Calculated properties

When NaCu2SbCl6 (space group R-3) is calculated with r²SCAN+rVV10, the unit cell volume (hexagonal axes) is 712.2 Å³, the number of atoms in the cell is 30 and the volume per atom is 23.74 Å³.
When Mg4ZnS3Se2 (space group Cm) is calculated with PET-OMat-S (machine-learned potential), the unit cell volume is 478.5 Å³ and the number of atoms in the cell is 20.
We ran r²SCAN+rVV10 on C14H10ClNO6 (space group P-1, triclinic) and found that its unit cell volume (Z = 2) is 636.8 Å³.
We ran SevenNet-l3i5+D3(BJ) (machine-learned potential) on ordered Ba0.5Sr0.5CaSn (space group Pmn21, orthorhombic) and found that its unit cell volume is 426.4 Å³, its number of atoms in the cell is 12 and its volume per atom is 35.53 Å³.
We ran HSE06 on Mg2Ti2Ir2InAl (space group P-4m2, tetragonal) and found that its unit cell volume is 125.0 Å³, its number of formula units Z is 1 and its volume per atom is 15.62 Å³.
When Mg2TaN3 (space group Cmc21, orthorhombic) is calculated with PET-MAD-S 1.6 (machine-learned potential), the unit cell volume is 317.7 Å³ and the number of formula units Z is 4.
When MgZn5Te6 (space group Pmm2, orthorhombic) is calculated with PET-OMAD-S (machine-learned potential), the unit cell volume is 346.1 Å³ and the number of formula units Z is 1.
When Bi2Pt3Te4 (space group P-3m1) is calculated with r²SCAN+D4, the unit cell volume (9 atoms) is 230.1 Å³.